First-principles data

Ti6IrCu (space group I4/mmm, no. 139) | r²SCAN | total magnetic moment per formula unit 0.00 μB
CaEuPdPtGe6 (space group Amm2) | PBEsol+U (remark: another spin order may be lower) | total magnetic moment per formula unit 6.97 μB
Lu4BiSb3 (space group Pm-3m) | r2SCAN+rVV10 | total magnetic moment per formula unit 0.00 μB
Ca3Al2As4 (space group Pnnm) | r2SCAN+rVV10 | total magnetic moment per formula unit 0.00 μB
Mn2RuGaN (space group P4/mmm, no. 123) | DFT-LDA (remark: another spin order may be lower) | total magnetic moment per formula unit 3.06 μB
Sc3Sb2Se (space group Immm) | r2SCAN+rVV10 | total magnetic moment per formula unit 0.00 μB
Sr5CrN5 (space group C2/m) | r2SCAN+rVV10 | total magnetic moment per formula unit 0.00 μB
KIr4GaAl2Ge (space group P4/nmm, no. 129) | r²SCAN | total magnetic moment per formula unit 0.00 μB
CsCl-type FeV | rSCAN (remark: doubtful) | total magnetic moment per formula unit 0.78 μB
BeZnSn2Sb4 (space group I-4, no. 82) | r²SCAN | total magnetic moment per formula unit 0.00 μB
Ba3NiIr2O9 (space group P63/mmc, no. 194) | r2SCAN+U | total magnetic moment per formula unit 6.0 μB
VTaSe4 (space group P-6m2, no. 187) | LDA (VWN) (remark: another spin order may be lower) | total magnetic moment per formula unit 0.73 μB
CuPt11O16 (space group P-42m) | r²SCAN (remark: the magnetic order is undecided) | total magnetic moment per formula unit 1.26 μB
K2Cr2O7 (space group C2/c, no. 15) | r²SCAN | total magnetic moment per formula unit 0.00 μB
PdNi2Ga (space group P4/mmm, no. 123) | BLYP | total magnetic moment per formula unit 0.76 μB
Pd2Te7 (space group R-3, no. 148) | r2SCAN+rVV10 | total magnetic moment per formula unit 0.00 μB
Cu2HgSnTe2S2 (space group C2) | r2SCAN+rVV10 | total magnetic moment per formula unit 0.00 μB
cristobalite-like BPO4 | r2SCAN+rVV10 | total magnetic moment per formula unit 0.00 μB
SrIrBe (space group P4/nmm, no. 129) | vdW-DF3-opt2 | total magnetic moment per formula unit 0.00 μB
RhIrGe2 (space group Pmn21, no. 31) | revTPSS | total magnetic moment per formula unit 0.00 μB
Rh5Ni3 (space group Cmm2, no. 35) | GGA-PBE (remark: another spin order may be lower) | total magnetic moment per formula unit 2.04 μB
Er2Te4O11 (space group C2/c, no. 15) | r²SCAN (remark: 4f moments left out) | total magnetic moment per formula unit 0.00 μB
NiH2F4 (space group Fdd2, no. 43) | HSE | total magnetic moment per formula unit 0.00 μB
IrRhCo2Al4 (space group P4/mmm) | vdW-DF-cx | total magnetic moment per formula unit 0.23 μB
CaPb2UO6 (space group P21/c, no. 14) | r²SCAN | total magnetic moment per formula unit 0.00 μB
Ti3NbIn2N2 (space group P3m1, no. 156) | r²SCAN | total magnetic moment per formula unit 0.14 μB
Mn2InC2 (space group Cmmm, no. 65) | AM05 (remark: not the ground state) | total magnetic moment per formula unit 5.72 μB
PdPt2Ni (space group Pmmm) | DFT-LDA | total magnetic moment per formula unit 0.27 μB
Pd4Hg5Te (space group P-4m2, no. 115) | r2SCAN+rVV10 | total magnetic moment per formula unit 0.00 μB
FeBr4 (space group I-42m) | DFT-LDA (remark: another spin order may be lower) | total magnetic moment per formula unit 4.0 μB
ZrWO4 (space group Pmn21, no. 31) | r²SCAN | total magnetic moment per formula unit 0.00 μB
BaInSiF (space group P4/nmm, no. 129) | HSE | total magnetic moment per formula unit 0.00 μB